crystal & symmetry & functional & remark & result \\
\hline
melt-quenched amorphous Zn-In-Ga-O (cation ratio Zn:In:Ga = 57:29:14) & - & r2SCAN+rVV10 & a learned potential made the glass & mass per unit volume 6.01 g cm⁻³ \\
CdHg3MgSe5 & C2221 & HSE & - & theoretical density 6.547 g cm⁻³; mean NN distance 2.626 Å; a-axis lattice constant 6.133 Å; cell length b 30.57 Å; length of lattice vector c 6.134 Å \\
Pd3Fe2Co & Cm & GGA-PBEsol & - & theoretical density 10.42 g cm⁻³; mean NN distance 2.509 Å; a-axis lattice constant 11.22 Å; cell length b 2.678 Å; length of lattice vector c 5.348 Å; conventional-cell β 103.8 ° \\
K3NaS2 & P-4m2 & HSE & - & theoretical density 1.793 g cm⁻³; mean NN distance 3.116 Å; a-axis lattice constant 5.117 Å; length of lattice vector c 7.231 Å; average nearest-neighbor distance at the 8-coordinate S site 3.134 Å \\